## RbSbO3 (space group P6322)
r2SCAN+rVV10 results
net magnetic moment: 0.00 μB per formula unit